According to r2SCAN meta-GGA, La12Pd5Sn in No. 71 has a distance between the nearest lanthanum and palladium atoms of 2.87 Å and a distance between the nearest lanthanum and tin atoms of 3.54 Å.
According to r2SCAN meta-GGA, Ti2Fe2Ir2GaAl in P-4m2 has a distance between the nearest iridium and aluminum atoms of 2.57 Å, a distance between the nearest titanium and iron atoms of 2.57 Å, a distance between the nearest titanium and iridium atoms of 2.57 Å and a distance between the nearest iron and gallium atoms of 2.58 Å.
According to r2SCAN+U+rVV10, KAg2MnCl6 in No. 1 has a distance between the nearest manganese and chlorine atoms of 2.51 Å, a distance between the nearest silver and chlorine atoms of 2.53 Å and a distance between the nearest potassium and chlorine atoms of 2.98 Å.
At the r2SCAN meta-GGA level, K2PmPuO6 in No. 225 shows a distance between the nearest plutonium and oxygen atoms of 2.00 Å, a distance between the nearest promethium and oxygen atoms of 2.32 Å and a distance between the nearest potassium and oxygen atoms of 3.06 Å.
At the r2SCAN meta-GGA level, ScPSe in Pnma shows a nearest-neighbour P–P distance of 2.31 Å and a distance between the nearest scandium and selenium atoms of 2.76 Å.
At the r2SCAN meta-GGA level, Ir2PdAl8 in No. 71 shows a distance between the nearest iridium and aluminum atoms of 2.59 Å and a distance between the nearest palladium and aluminum atoms of 2.67 Å.
According to r2SCAN meta-GGA, NbPdBi in No. 139 has a distance between the nearest niobium and palladium atoms of 2.84 Å and a distance between the nearest palladium and bismuth atoms of 2.93 Å.
At the r2SCAN meta-GGA level, ScTi3Rh12 in No. 123 shows a distance between the nearest titanium and rhodium atoms of 2.67 Å, a nearest-neighbour Rh–Rh distance of 2.68 Å and a distance between the nearest scandium and rhodium atoms of 2.71 Å.